Q: What does GAM give for Hf<sub>2</sub>GaN (P6<sub>3</sub>/mmc)?
A: The calculated band gap is 0.00 eV.

Q: What does r2SCAN meta-GGA give for Cu<sub>5</sub>O<sub>2</sub>(AsO<sub>4</sub>)<sub>2</sub> (P-1) (at T = 300 K)?
A: The ω at 50% κ<sub>ph</sub> accumulation is 50 1/cm and the ω at 90% κ<sub>ph</sub> accumulation is 204 1/cm.

Task: estimate the r2SCAN meta-GGA result for TiNb<sub>6</sub>Mn<sub>2</sub> (C2/m).
Answer: resistivity × MFP, worst axis 22.3 ×10⁻¹⁶ Ω m²

Q: What does r2SCAN meta-GGA give for SrPd<sub>2</sub>Al<sub>9</sub> (I4<sub>1</sub>/amd)?
A: The hyperbolic spectral bandwidth Δ(ħω) is 0.00 eV and the average interband ε₂ between 800 and 2500 nm is 64.

Q: What does r2SCAN+rVV10 give for the (010) surface of AgCuHgSiS<sub>4</sub> (Pc)?
A: The specific surface energy is 0.36 J/m^2.

Q: What does r2SCAN meta-GGA give for NbAsP (C2/m) (+2.4% shear strain between [001] and [010])?
A: The calculated band gap is 0.00 eV.

Q: What does r2SCAN meta-GGA give for Rb<sub>2</sub>KCaF<sub>5</sub> (P4/mmm)?
A: The CBM effective mass is 0.60 m₀.

Task: estimate the DFT-LDA result for KAg<sub>2</sub>Au<sub>3</sub> (Cmmm).
Answer: crystallographic density D<sub>x</sub> 11.67 g/cm³ and electronic density of states at the Fermi level N(E<sub>F</sub>) 0.22 per eV per atom

Q: What does r2SCAN meta-GGA give for MgPt2Ag (I4/mmm)?
A: The interband imaginary permittivity ε″ at 0.5 eV is 41, the interband imaginary permittivity ε″ at 0.75 eV is 21, the interband imaginary permittivity ε″ at 1 eV is 20, the interband imaginary permittivity ε″ at 1.25 eV is 20, the interband imaginary permittivity ε″ at 1.5 eV is 19 and the interband imaginary permittivity ε″ at 2 eV is 14.

Q: What does mBJ give for TlHCl (I4/mmm)?
A: The CBM effective mass is 0.73 m₀.

Q: What does r2SCAN meta-GGA give for Ru2AlGe (P4/mmm)?
A: The unsigned quadrupole coupling constant (QCC) of Al is 2.30 MHz, the highest zero-field quadrupole resonance frequency of the Al nuclei is 0.691 MHz, the Ge-site V<sub>zz</sub> is -1.42 ×10²¹ V/m², the EFG asymmetry parameter η at the Ge site is 0.00, the unsigned quadrupole coupling constant (QCC) of Ge is 6.75 MHz and the highest zero-field quadrupole resonance frequency of the Ge nuclei is 1.13 MHz.

Task: estimate the r2SCAN with HSE06 band edges result for a Se vacancy in Cu<sub>2</sub>Al<sub>2</sub>SeS<sub>3</sub> (C2).
Answer: FWHM at room temperature of the luminescence from hole capture by a centre of charge -1 0.29 eV

Task: estimate the r2SCAN+U result for Li<sub>3</sub>TiV<sub>4</sub>O<sub>8</sub> (C2/m).
Answer: energy above hull (E<sub>hull</sub>) 8 meV atom⁻¹ and crystallographic density D<sub>x</sub> 4.49 g/cm³

Task: estimate the r2SCAN meta-GGA result for Au<sub>2</sub>BiP<sub>2</sub> (Cmcm).
Answer: average volume of gold atoms by Bader partitioning 23.3 Å^3, average volume of bismuth atoms by Bader partitioning 26.7 Å^3 and average volume of phosphorus atoms by Bader partitioning 16.2 Å^3

Q: What does r2SCAN meta-GGA give for Sr<sub>2</sub>InSn<sub>4</sub> (P2<sub>1</sub>/m)?
A: The first-neighbor distance r(In–Sn) is 2.99 Å, the NN Sn–Sn separation is 2.99 Å and the first-neighbor distance r(Sr–Sn) is 3.31 Å.

Task: estimate the r2SCAN meta-GGA result for TaMn2Ni9 (P4/mmm) (remark: metallic, and in good metals electrons carry most of the heat).
Answer: Pugh's ratio B/G 1.98, longitudinal wave velocity 5.86 km s⁻¹, transverse sound velocity 3.22 km s⁻¹, mean acoustic wave velocity 3.59 km s⁻¹, Debye temperature 474 K and κ<sub>L</sub>,min 1.3 W/(m·K)